First-principles data

| crystal | space group | method | result |
|---|---|---|---|
| zirconium trichloride | P6_3/mcm, no. 193 | PBE+D3(BJ) | unit cell volume (8 atoms) 208.6 Å³ |
| Mg2Ta2O7 | Fd-3m | MS1 | unit cell volume 1065 Å³; number of atoms in the cell 88 |
| lanthanum iodide | P6_3/m, no. 176 | LDA | unit cell volume 297.7 Å³; number of formula units Z 2 |
| Hg2O5Zn3 | P2_1, no. 4 | r2SCAN+rVV10 | cell volume (80 atoms) 1052 Å³ |
| ThSbN | I4/mmm | r2SCAN+rVV10 | conventional cell volume (Z = 4) 280.1 Å³ |
| D03 Fe3Ga | - | PBE0 | unit-cell volume (Z = 4) 206.6 Å³; volume per atom 12.91 Å³ |
| SnSSe | P3m1 | PBE+D3(BJ) | unit cell volume (6 atoms) 144.4 Å³ |
| BCrRu | Pmma, no. 51 | PBE | unit-cell volume 187.9 Å³; number of formula units Z 6 |
| Nb11Os | Immm, no. 71 | HSE06 | unit cell volume (Z = 2) 416.9 Å³ |
| AlFO2Sr | P31c, no. 159 | r2SCAN | volume of the unit cell (30 atoms) 448.2 Å³; volume per atom 14.94 Å³ |
| AsCl2F | P2_12_12_1, no. 19 | r2SCAN+rVV10 | cell volume V (16 atoms) 374.6 Å³ |
| Ge3Sn | R3m, no. 160 | SevenNet-0 (machine-learned potential) | unit cell volume (hexagonal axes, 12 atoms) 323.0 Å³ |
| DyS8Sm3Tl4 | R-3m, no. 166 | r2SCAN+rVV10 | volume of the unit cell (hexagonal axes, Z = 3) 1274 Å³ |
| C4GeTa4W | P-6m2, no. 187 | r2SCAN | unit cell volume (10 atoms) 121.1 Å³; volume per atom 12.11 Å³ |
| AlHg2O6Ta | R-3, no. 148 | r2SCAN+rVV10 | unit cell volume (hexagonal axes) 335.7 Å³; number of atoms in the cell 30 |
| FeNiPt | I4mm, no. 107 | r2SCAN | unit cell volume 76.70 Å³; number of formula units Z 2; volume per atom 12.78 Å³ |
| Bi2Na4Zn | R-3m, no. 166 | r2SCAN | conventional cell volume (hexagonal axes, Z = 3) 707.7 Å³ |
| AsCl6Li2Rb | R-3, no. 148 | mBEEF | unit cell volume (hexagonal axes) 831.5 Å³; number of formula units Z 3 |
| KPtBi | P213 | r2SCAN | unit cell volume 386.5 Å³; number of atoms in the cell 12 |
| SSeZr | P-4m2, no. 115 | GFN1-xTB (tight binding) | volume of the conventional unit cell (24 atoms) 609.3 Å³ |
| AlAs3B2 | I-4m2, no. 119 | r2SCAN | conventional cell volume (12 atoms) 198.4 Å³ |
| La2OSe2 | Cmc2_1, no. 36 | r2SCAN | unit cell volume (Z = 4) 514.5 Å³; volume per atom 25.73 Å³ |
| B2Na3NbO12Ta2 | Amm2, no. 38 | SevenNet-l3i5 (machine-learned potential) | unit cell volume 522.7 Å³; number of formula units Z 2 |
| D0a Ni3Ta | - | SevenNet-0 (machine-learned potential) | unit-cell volume (Z = 2) 98.70 Å³ |
| CsSe4TlY2 | P-6m2, no. 187 | B3PW91 | unit cell volume (8 atoms) 248.1 Å³ |
| gamma'-molybdenum monocarbide | - | BEEF-vdW | conventional cell volume (8 atoms) 84.32 Å³ |
| Al2GaP3 | Cm, no. 8 | MACE-MPA-0 (machine-learned potential) | cell volume 501.4 Å³; number of formula units Z 4 |
| CoCrGe | P-62m, no. 189 | PET-OMat-S (machine-learned potential) | cell volume V 116.9 Å³; number of formula units Z 3; volume per atom 12.99 Å³ |
| Sb3ScTe6 | Pm, no. 6 | r2SCAN+rVV10 | volume of the unit cell 323.7 Å³; number of atoms in the cell 10 |
| cadmium telluromolybdate | P-42_1m, no. 113 | B3LYP | conventional cell volume 274.0 Å³; number of atoms in the cell 18 |
| GeO7V2 | C2/c, no. 15 | r2SCAN+U | cell volume 393.6 Å³; number of atoms in the cell 40; volume per atom 9.840 Å³ |
| PtRh3 | Pmm2, no. 25 | BEEF-vdW | conventional cell volume 59.01 Å³; number of atoms in the cell 4 |